Simulation summary

r2SCAN predicts that Sc₄CO₃ (space group R3̄m) has a unit cell volume (hexagonal axes, 24 atoms) of 276.0 Å³ and a volume per atom of 11.50 Å³.
PET-OMat-S (machine-learned potential) predicts that Ga₂ScYN₄ (space group P4mm) has a unit-cell volume of 94.30 Å³ and a number of atoms in the cell of 8.
GAM predicts that Ga₇Sb₅As₂ (space group R3m) has a unit cell volume (hexagonal axes, 42 atoms) of 1245 Å³.
PBEsol gives PtTiSr₂O₆ (space group I4/m) a cell volume V (20 atoms) of 238.4 Å³ and a volume per atom of 11.92 Å³.
AM05+SOC gives ZrAgCu (space group P-6m2) a unit cell volume (Z = 1) of 49.27 Å³.
MACE-MPA-0 (machine-learned potential) predicts that CuNi₂ (space group C2/c) has a volume of the conventional unit cell (Z = 4) of 134.6 Å³.
PBEsol predicts that Zn₃HgSTe₃ (space group P3m1) has a cell volume V of 217.6 Å³, a number of atoms in the cell of 8 and a volume per atom of 27.20 Å³.
EAM (force field) gives L1₂-ordered AgPt₃ a cell volume of 60.25 Å³ and a number of atoms in the cell of 4.
r2SCAN gives CaB₄O₇ (space group P2₁/c) a volume of the conventional unit cell of 948.5 Å³, a number of atoms in the cell of 96 and a volume per atom of 9.880 Å³.
r2SCAN predicts that BiSn₂Sr₂ (space group Cmmm) has a cell volume V (10 atoms) of 337.8 Å³ and a volume per atom of 33.78 Å³.
r2SCAN gives WNi4Os3 (space group P-6m2) a cell volume of 102.1 Å³, a number of formula units Z of 1 and a volume per atom of 12.76 Å³.
r2SCAN gives CoHf₂ (space group I4/mcm) a unit cell volume of 212.2 Å³ and a number of atoms in the cell of 12.
r2SCAN predicts that BiVO4 (space group Pmn21) has a cell volume V (12 atoms) of 184.2 Å³.
SevenNet-0 (machine-learned potential) predicts that wurtzite CdTe has a unit cell volume of 145.7 Å³ and a number of formula units Z of 2.
r2SCAN+U gives Na2CuTiO4 (space group C2/m) a unit cell volume (16 atoms) of 170.1 Å³.
r2SCAN predicts that Be₁₅Cu₂Zr₂ (space group R3̄m) has a cell volume V (hexagonal axes, 57 atoms) of 558.6 Å³.
PET-OMat-S (machine-learned potential) predicts that GaFe₂Y₂ (space group P2/m) has a cell volume (Z = 1) of 97.82 Å³ and a volume per atom of 19.56 Å³.
PBEsol gives NiCo₂Si₆ (space group Immm) a unit cell volume (Z = 2) of 226.5 Å³.
r2SCAN+rVV10 predicts that NbON (space group I4₁md) has a cell volume (Z = 4) of 157.0 Å³.
PBEsol gives C54 TiSi2 (space group Fddd) a volume of the unit cell (24 atoms) of 331.0 Å³.
revPBE0 predicts that LaVO4 (space group I41/a) has a unit cell volume of 326.0 Å³ and a number of formula units Z of 4.
r2SCAN gives ZnSrO₂ (space group Pnma) a unit cell volume of 220.0 Å³, a number of atoms in the cell of 16 and a volume per atom of 13.75 Å³.
PET-OMat-S (machine-learned potential) gives MoGe₂ (space group P6₂22) a unit cell volume of 139.0 Å³ and a number of formula units Z of 3.
r2SCAN predicts that GaCa₂GeN (space group P2₁/m) has a volume of the conventional unit cell of 201.8 Å³ and a number of formula units Z of 2.